[r2SCAN meta-GGA] CuSrBaGeSi2 (space group Fmmm): resistivity at 300 K (a) = 54 μΩ cm, resistivity at 300 K (b) = 120 μΩ cm, resistivity at 300 K (c) = 53 μΩ cm